Computed values

Within PET-OMat-S (machine-learned potential), MgCdZnTe3 (space group Cm) is found to have a unit cell volume (12 atoms) of 401.5 Å³.
Within PET-OMAD-S (machine-learned potential), Li₄Zn₃ (space group P6/mmm) is found to have a unit cell volume of 108.9 Å³ and a number of formula units Z of 1.
Within WC, TiO₂ (space group P4₂/nmc) is found to have a unit cell volume of 58.06 Å³, a number of formula units Z of 2 and a volume per atom of 9.676 Å³.
Within PET-OMat-S (machine-learned potential), defect chalcopyrite CdIn₂Te₄ (space group I-4) is found to have a unit cell volume (Z = 2) of 524.0 Å³ and a volume per atom of 37.43 Å³.
Within DFT-PBEsol, SnWO₅ (space group I4mm) is found to have a unit cell volume (Z = 2) of 261.7 Å³ and a volume per atom of 18.69 Å³.
Within SevenNet-l3i5 (machine-learned potential), HfSiO4 (space group I41/amd) is found to have a unit cell volume (Z = 4) of 263.6 Å³.
Within DFT-r2SCAN, V₆TcRu (space group I4/mmm) is found to have a unit cell volume of 211.8 Å³ and a number of atoms in the cell of 16.
Ca₇Mg₂₄NiO₃₂ (space group Fmmm) was studied in r²SCAN0, where its unit cell volume equals 2593 Å³ and its number of atoms in the cell equals 256.
Within PET-OMAD-S (machine-learned potential), SnSi₉ (space group I-4) is found to have a unit cell volume of 423.5 Å³ and a number of formula units Z of 2.
Within SCAN, wolframite-type MgWO4 (space group P2/c) is found to have a unit cell volume of 129.7 Å³ and a number of formula units Z of 2.
ScAlN₂ (space group Pmc2₁) was studied in DFT-PBEsol, where its unit cell volume equals 93.63 Å³ and its number of formula units Z equals 2.
SnBrF (space group Aem2) was studied in r²SCAN+rVV10, where its unit cell volume (Z = 4) equals 274.4 Å³.
Within revTPSS, NbFeP (space group F-43m) is found to have a unit cell volume of 167.2 Å³, a number of formula units Z of 4 and a volume per atom of 13.94 Å³.
Within DFT-PBE, Be2NBr (space group Pna21) is found to have a unit cell volume (Z = 4) of 198.4 Å³.
LaAl₃P₄ (space group Ama2) was studied in DFT-r2SCAN, where its unit cell volume (Z = 4) equals 680.0 Å³.
Within DFT-r2SCAN, Cs₂ZrO₃ (space group Cmcm) is found to have a unit cell volume (Z = 4) of 522.5 Å³ and a volume per atom of 21.77 Å³.
Within PET-OMat-S (machine-learned potential), ErMn₂Ge₂ (space group I4/mmm) is found to have a unit cell volume (10 atoms) of 165.7 Å³.
RbAu5 (space group P6/mmm) was studied in BEEF-vdW, where its unit cell volume (6 atoms) equals 142.5 Å³.
Within DFT-r2SCAN, Ir₄CuNi₃ (space group Amm2) is found to have a unit cell volume (Z = 2) of 203.7 Å³.
Within r²SCAN+D4, PCl4 (space group Cm) is found to have a unit cell volume of 587.6 Å³ and a number of atoms in the cell of 20.
Within r²SCAN+rVV10, LiYGeSe4 (space group Pnma) is found to have a unit cell volume of 718.8 Å³, a number of formula units Z of 4 and a volume per atom of 25.67 Å³.
Within DFT-r2SCAN, SnSi2Ge3 (space group Cmc21) is found to have a unit cell volume (Z = 4) of 565.2 Å³.
Within DFT-PBE, delafossite CuTaN₂ is found to have a unit cell volume (hexagonal axes) of 151.0 Å³, a number of formula units Z of 3 and a volume per atom of 12.58 Å³.
Within DFT-r2SCAN, LaCo₂ (space group P6/mmm) is found to have a unit cell volume (Z = 1) of 59.25 Å³.
TaWSi₄ (space group F222) was studied in r²SCANh, where its unit cell volume equals 335.0 Å³, its number of formula units Z equals 4 and its volume per atom equals 13.96 Å³.
Within r²SCAN+rVV10, CuThNSe (space group R-3m) is found to have a unit cell volume (hexagonal axes) of 439.0 Å³ and a number of atoms in the cell of 24.
Within EAM (force field), ZrAg (space group Pm-3m) is found to have a unit cell volume (2 atoms) of 40.41 Å³.
Within SevenNet-0 (machine-learned potential), CoPtNi2 (space group P2/m) is found to have a unit cell volume (Z = 1) of 49.03 Å³.
Within r²SCAN+rVV10, CsPd₂Br₆Cl₃ (space group P-6m2) is found to have a unit cell volume (Z = 1) of 434.6 Å³.
Within MACE-MPA-0 (machine-learned potential), TiSnTe₄ (space group Imma) is found to have a unit cell volume of 774.6 Å³, a number of formula units Z of 4 and a volume per atom of 32.28 Å³.
Within DFT-PBE, ScRh₃B₂ (space group P6/mmm) is found to have a unit cell volume (Z = 1) of 76.44 Å³.
Within DFT-r2SCAN, Cu₅Sn₂Te₇ (space group C2) is found to have a unit cell volume of 784.8 Å³ and a number of formula units Z of 2.